First-principles data

With HSE12, we obtain for orthorhombic Au2Al intermetallic (Pnma) a density of states within about 0.4 eV of the Fermi level of 0.171 states/eV per atom. With HSE06, we obtain for C_i^{0} in rhombohedral Mo2Cr3Fe intermetallic (R-3m) (24-atom cell) a density of states within about 0.4 eV of the Fermi level of 0.693 states/eV per atom.